Calculated properties

At the BEEF-vdW level, orthorhombic yttrium lutetium cobalt carbide YLuCo$_2$C$_2$ (Fmmm) (remark: another spin order may be lower) shows a total magnetic moment of 0.93 μB/formula unit.

At the r²SCAN level, monoclinic yttrium nickel germanide YNi$_3$Ge$_2$ (C2/m) (remark: the magnetic order is undecided) shows a total magnetic moment of 0.35 μB/formula unit.

At the r²SCAN+rVV10 level, hexagonal potassium tantalum rhenium selenide K$_2$Ta$_3$Re$_3$Se$_6$ (P-6) shows a total magnetic moment of 0.00 μB/formula unit.

According to r²SCAN+rVV10, Mg2Cu (Pnma) has a total magnetic moment of 0.00 μB/formula unit.

At the r²SCAN level, tetragonal Ti$_2$Mn$_2$RhIrGa$_2$ (P-4m2) shows a total magnetic moment of 0.00 μB/formula unit.

According to r²SCAN, NaLaSe2 (C2/m) has a total magnetic moment of 0.00 μB/formula unit.

According to r²SCAN, pyrochlore Hg$_2$Ru$_2$O$_7$ has a total magnetic moment of 0.00 μB/formula unit.

According to r²SCAN+rVV10, tetragonal barium bismuth oxide Ba$_5$Bi$_3$O (I4/mcm) has a total magnetic moment of 0.00 μB/formula unit.

According to r²SCAN, monoclinic lanthanum silver platinum oxide La$_2$AgPtO$_6$ (C2/m) has a total magnetic moment of 0.00 μB/formula unit.

According to PBEsol+SOC, Zr4CoAg (P4/mmm) (remark: other calculations of this phase find no net moment) has a total magnetic moment of 0.68 μB/formula unit.

At the r²SCAN level, tetragonal intermetallic Ti$_4$MnAl$_3$ (P4/mmm) shows a total magnetic moment of 0.50 μB/formula unit.

According to optB86b-vdW, orthorhombic manganese osmium silicide Mn$_2$OsSi (Pmmm) (remark: doubtful; another spin order may be lower) has a total magnetic moment of 2.02 μB/formula unit.

At the r²SCAN level, Ti2NbCo6Ga3 (Immm) (remark: another spin order may be lower) shows a total magnetic moment of 4.01 μB/formula unit.

According to r²SCAN, trigonal intermetallic CsPt$_3$Tl (P-3m1) has a total magnetic moment of 0.00 μB/formula unit.

According to r²SCAN, monoclinic lithium tungsten oxide Li$_7$W$_5$O$_{16}$ (Cm) (remark: the magnetic order is undecided) has a total magnetic moment of 0.99 μB/formula unit.

According to r²SCAN+U, Na4MgNiTi2O8 (P4/mmm) has a total magnetic moment of 0.00 μB/formula unit.

At the HSE06+D3 level, monoclinic cobalt thorium chloride CoThCl$_6$ (C2/c) (remark: the magnetic order is undecided) shows a total magnetic moment of 3.00 μB/formula unit.

According to r²SCAN, monoclinic CuHg(SeO$_3$)$_2$ (P2$_1$/c) has a total magnetic moment of 0.00 μB/formula unit.

According to r²SCAN+U+rVV10, monoclinic BiTiSiO$_5$ (C2/c) (remark: the magnetic order is undecided) has a total magnetic moment of 0.00 μB/formula unit.

According to GGA-PBEsol, hexagonal intermetallic URuGa (P-62m) has a total magnetic moment of 1.43 μB/formula unit.

According to r²SCAN, Y8Sc23TiO48 (P2) (remark: the magnetic order is undecided) has a total magnetic moment of 1.00 μB/formula unit.

At the r²SCAN level, tetragonal intermetallic PdNi$_2$ (I4/mmm) shows a total magnetic moment of 1.84 μB/formula unit.

According to LDA, orthorhombic cobalt aluminum lead silicide Co$_2$Al$_2$PbSi (Imma) (remark: another spin order may be lower) has a total magnetic moment of 0.67 μB/formula unit.

According to r²SCAN+rVV10, monoclinic KHTeO$_3$ (P2$_1$/c) has a total magnetic moment of 0.00 μB/formula unit.